Calculated properties

- Zn2SnSiAs4 [I-4], C on As's site: r²SCAN with HSE06 band edges (0/-) thermodynamic transition level above the valence band edge 0.02 eV, (0/-) thermodynamic transition level below the conduction band edge 1.34 eV
- Ca$_2$Ir$_2$Sn$_3$ [No. 12]: DFT (r2SCAN) mean imaginary dielectric constant ε₂ due to interband transitions at wavelengths of 800 to 2500 nm 21
- Rb$_2$Sn$_2$O$_3$ [No. 166]: HSE06+SOC thermoelectric power of the undoped crystal at 900 K 236 μV K⁻¹
- HfTiAs [No. 139], 1:1 superlattice: PBEsol+DMFT calculated band-gap energy 0.00 eV